DFT results

[PBEsol] YNb2Ge2 (yttrium niobium germanide) (space group I4/mmm, tetragonal): conventional cell volume (Z = 2) = 190.2 Å³
[HSE06] SbBO4 (space group I41/amd, tetragonal): conventional cell volume (24 atoms) = 213.6 Å³